DFT results

At the GGA-PBE level, CaCu5-type LaCo₅ shows a net moment of 6.75 μB/formula unit. According to r²SCAN, rhombohedral Ca₃Ag₂Al₇ (R3̄m) has a total spin moment of 0.00 μB per formula unit. According to r²SCAN, orthorhombic CsRb (Pmma) has a magnetic moment of 0.1 μB per formula unit. According to r²SCAN, Co2Pt2PdNi (P4mm) (remark: another spin order may be lower) has a total magnetic moment of 6.00 μB per formula unit. At the HSE level, LaCuW2O8 (P-1) shows a magnetic moment of 0.00 μB/formula unit. According to r²SCAN, HfPtGa (P-62c) has a magnetic moment of 0.00 μB/formula unit. According to MGGAC, tetragonal CaCoSb₂ (P4/nmm) (remark: another spin order may be lower) has a net magnetisation per formula unit of 1.42 μ_B. At the r²SCAN level, Ca4Ir7Ge6 (Im-3m) shows a magnetic moment of 0.00 μB/formula unit. At the r²SCAN+rVV10 level, Tl2ReTc3O16 (P-1) shows a total spin moment of 0.00 μB per formula unit. At the r²SCAN+U level, monoclinic CoMn₇O₁₂ (C2/c) shows a total magnetic moment of 30.0 μB/formula unit. At the optB86b-vdW level, cubic Laves phase HfV₂ shows a magnetic moment of 0.00 μB per formula unit. At the r²SCAN level, MnCoNi2 (Pmmm) shows a magnetic moment of 0.00 μB/formula unit. At the r²SCAN level, orthorhombic MgRuSn₂ (Cmcm) shows a total spin moment per formula unit of 0.00 μB. At the r²SCAN level, orthorhombic Ba₃OBr₄ (Amm2) shows a total magnetic moment per formula unit of 0.00 μB. According to r²SCAN, hexagonal Li₄BaCu₃ (P6̄2m) has a net magnetisation of 0.00 μB per formula unit. At the HSE level, orthorhombic PbCuO₂ (Imma) shows a total magnetic moment per formula unit of 0.00 μB. At the r²SCAN+rVV10 level, La2AsI2 (P-3m1) shows a total spin moment of 0.00 μB/formula unit. According to r²SCAN+U, triclinic Cs₄Pu₃Si₄O₁₇ (P1) has a net magnetic moment of 10.00 μB/formula unit. According to r²SCAN, Ba5Mg4Ag4 (I4/m) has a total magnetic moment of 0.00 μB per formula unit. According to PBEsol+SOC, LaFe2Ge (P63/mmc) (remark: another spin order may be lower) has a total spin moment of 2.46 μB per formula unit. According to r²SCAN, orthorhombic Hf₂Ge (Pnma) (remark: the magnetic order is undecided) has a total spin moment of 0.00 μB per formula unit. According to r²SCAN, tetragonal W₃Ru₅B₂ (P4/mbm) has a total magnetic moment of 0.00 μB per formula unit. According to SCAN+rVV10, tetragonal Mn₂InGe (P4/mmm) (remark: doubtful: it relaxed to a cell whose proportions differ from the given one's by over 8%; another spin order may be lower) has a total spin moment per formula unit of 6.84 μB. At the LDA level, Cr2OSCl2 (Pmm2) (remark: another spin order may be lower) shows a total magnetic moment per formula unit of 6.0 μB. According to GGA-PBEsol, tetragonal Co₂Ni₃Cu₂ (I4mm) (remark: another spin order may be lower) has a total spin moment of 5.00 μB/formula unit. According to r²SCAN+rVV10, orthorhombic SrIn₂PaCl₈ (Pmmm) has a total spin moment of 0.00 μB/formula unit. At the OFR2 level, trigonal MnNi₃Ga₂ (P3̄m1) (remark: other calculations of this phase find no net moment) shows a net moment of 4.00 μB/formula unit. At the r²SCAN+U level, tetragonal CaMg₁₄CoO₁₆ (P4/mmm) shows a net magnetisation of 0.00 μB per formula unit. At the GGA-PBE level, Hg2Ge2B4O11 (P1) shows a magnetic moment of 0.00 μB per formula unit. According to GGA-PBEsol, cubic Lu₂TiAlO₆ (Fm3̄m) (remark: another spin order may be lower) has a total magnetic moment of 0.61 μB/formula unit. According to HSE, tetragonal MnCo₅P (P4/mmm) (remark: another spin order may be lower) has a magnetic moment per formula unit of 12.14 μB. At the r²SCAN level, hexagonal tantalum monophosphide (TaP) (P6₃/mmc) shows a total magnetic moment of 0.00 μB/formula unit.